DFT results

Calculations on BaSnS2 (Pmn21) with r2SCAN+rVV10 yield a Bader volume averaged over Ba sites of 26.2 Å^3, a Bader volume averaged over Sn sites of 25.5 Å^3 and a Bader volume averaged over S sites of 31.1 Å^3. Calculations on barium triflate (C2/c) with r2SCAN+rVV10 yield a u_rms(Ba) along a at 298 K of 0.169 Å, an rms displacement u_rms of Ba along [010] at T = 298 K of 0.107 Å, a √⟨u_c²⟩ of Ba at 298 K of 0.124 Å, a u_rms(C) along a at 298 K of 0.151 Å, an rms displacement u_rms of C along [010] at T = 298 K of 0.180 Å and a √⟨u_c²⟩ of C at 298 K of 0.218 Å. As measured, NdVO3 (perovskite, Pnma) has a density of 6.868 g/cm³ (from unit-cell volume). Calculations on NdVO3 (P-1) with r2SCAN+U (remark: 4f levels left out) yield an E above hull of 0.0 meV/atom, a ρ of 6.79 g cm⁻³ and a total magnetization excluding 4f moments of 0.00 μB per formula unit. With r2SCAN+rVV10 with HSE06 band edges, we obtain for cubic silicon(110) covered by cubic dysprosium dihydride (111) (remark: this method failed a lab check: a barrier's change between two metals on one substrate; 4f levels left out) a Φ_Bn of 0.84 eV and a Φ_Bp of 0.27 eV. With DFT (r2SCAN), we obtain for Ca3Ag2 (Immm) an average partial charge on calcium by Bader partitioning of 1.26 e and an average partial charge on silver by Bader partitioning of -1.89 e. Calculations on NiFeLa (Imma) with DFT (r2SCAN) (remark: metallic, and in good metals electrons carry most of the heat) yield a ratio of bulk modulus to shear modulus of 3.21, a longitudinal elastic wave velocity (v_l) of 3.90 km/s, a shear wave velocity of 1.83 km/s, an average sound velocity of 2.06 km/s, a T_D of 236 K and a lower limit of lattice thermal conductivity of 0.63 W m-1 K-1. With DFT (r2SCAN), we obtain for Au4Fe (I4/mmm) a real part of the dielectric function at 633 nm of -10 and an imaginary permittivity ε″ at 633 nm of 11. Calculations on AuLaPbSeTe2 (Cmcm) (at the lattice parameters of PbLaAgSeTe2) with hybrid DFT (HSE06) yield a lowest zone-center optical phonon frequency (negative if imaginary) of -40.06 1/cm.